compound & space group & functional & result \\
\hline
HfMoS2Te2 & P3m1, trigonal & r2SCAN+D3(BJ) & cell volume V 141.1 Å³; number of atoms in the cell 6 \\
CoN4NbSr3 & P-42m, tetragonal & DFT-r2SCAN & cell volume V 169.8 Å³; number of formula units Z 1 \\
IrNbPb & F-43m, cubic & DFT-r2SCAN & volume of the conventional unit cell 248.7 Å³; number of formula units Z 4 \\
BLaO6Sc2 & R32, rhombohedral & PET-OMAD-S (machine-learned potential) & unit cell volume (hexagonal axes, 30 atoms) 360.0 Å³; volume per atom 12.00 Å³ \\
Cu6GeSn & P-6m2, hexagonal & DFT-PBEsol & volume of the conventional unit cell 104.5 Å³; number of formula units Z 1 \\
GeNi4Y & Cmmm, orthorhombic & MACE-MPA-0 (machine-learned potential) & unit cell volume (Z = 2) 169.5 Å³ \\
Ru4AgGa5 & P4/mmm & DFT-r2SCAN & cell volume V 140.7 Å³; number of atoms in the cell 10 \\
AuKSe & P4/nmm, tetragonal & DFT-PBEsol & cell volume V (6 atoms) 150.5 Å³ \\
antifluorite dirubidium selenide & - & DFT-PBEsol & conventional cell volume 503.7 Å³; number of formula units Z 4 \\
cadmium metastannate & Cm, monoclinic & SevenNet-l3i5 (machine-learned potential) & cell volume (20 atoms) 261.4 Å³ \\
NbRh3 & Pm-3m & DFT-HSE06 & volume of the conventional unit cell 56.85 Å³; number of formula units Z 1 \\
Heusler ScPd2Sn & Fm-3m & r2SCAN+SOC & unit cell volume 279.5 Å³; number of atoms in the cell 16 \\
BaIn6Si2 & P4/mmm & DFT-r2SCAN & unit cell volume 234.1 Å³; number of atoms in the cell 9; volume per atom 26.01 Å³ \\
O15Si2Zr6 & Cm, monoclinic & DFT-r2SCAN & unit-cell volume 513.8 Å³; number of formula units Z 2 \\
CuAu-ordered AsGa2Sb & - & SevenNet-0 (machine-learned potential) & cell volume V (4 atoms) 107.0 Å³ \\
titanium monoarsenide & Fm-3m, cubic & PET-OMAD-S (machine-learned potential) & cell volume V 134.4 Å³; number of formula units Z 4 \\
Co5Ni2Pt & I4/mmm, tetragonal & N12 & unit cell volume 178.3 Å³; number of formula units Z 2 \\
CFFrO3Pb & P-6m2, hexagonal & PET-MAD-S 1.6 (machine-learned potential) & unit cell volume 131.1 Å³; number of formula units Z 1 \\
wurtzite gallium monoarsenide & P6_3mc, hexagonal & PBE+D3 & volume of the conventional unit cell (Z = 2) 93.97 Å³; volume per atom 23.49 Å³ \\
CaMg2F6 & P63/mcm & DFT-r2SCAN & unit cell volume (18 atoms) 226.6 Å³ \\
KCuPdSe5 & P21/m & DFT-r2SCAN & volume of the unit cell 398.7 Å³; number of atoms in the cell 16 \\
HfTa3Mn3Fe4Zn & P3m1 & DFT-r2SCAN & volume of the conventional unit cell 168.1 Å³; number of formula units Z 1 \\
Fe4GdO12Y3 & Pm, monoclinic & DFT-HSE06 & cell volume V (20 atoms) 225.4 Å³ \\
As2DyMn8P3 & Pmmn, orthorhombic & DFT-PBE & cell volume 378.6 Å³; number of atoms in the cell 28 \\
AlIn2N4Y & I-4, tetragonal & DFT-PBEsol & unit cell volume (Z = 2) 233.2 Å³ \\
LiBa2AgAs2 & P-6m2 & PET-OMAD-S (machine-learned potential) & unit cell volume (Z = 1) 159.8 Å³; volume per atom 26.64 Å³ \\
CoHg3Ti4 & P4/mmm, tetragonal & DFT-r2SCAN & cell volume V 139.0 Å³; number of atoms in the cell 8 \\
terbium tritelluride & Cmcm, orthorhombic & r2SCAN+rVV10 & cell volume (Z = 4) 479.4 Å³ \\
Nb11V & Cmmm, orthorhombic & GFN1-xTB (tight binding) & unit cell volume (Z = 2) 435.1 Å³; volume per atom 18.13 Å³ \\
C2NbTi & R-3m, rhombohedral & PET-OMat-S (machine-learned potential) & volume of the unit cell (hexagonal axes, 12 atoms) 129.9 Å³ \\
BaCdO8S2 & C2/c, monoclinic & DFT-HSE06 & conventional cell volume 743.0 Å³; number of formula units Z 4 \\
U2Fe2Sn & P4/mbm & DFT-r2SCAN & unit cell volume (Z = 2) 174.5 Å³; volume per atom 17.45 Å³ \\